Calculated properties

Compound & Space group & Functional & Formation energy relative to the convex hull [meV/atom] & Crystal binding energy relative to isolated atoms [eV per atom] & Fermi-level density of states [per eV per atom] & Unrenormalised electronic heat capacity coefficient [mJ/(mol K²)] & Theoretical density [g/cc] & ΔHf (incl. SOC) [eV per atom] \\
\hline
AcPd4Al & Cmmm & DFT (r2SCAN) & 0.0 & 4.80 & 0.25 & 3.48 & 10.01 & -0.886 \\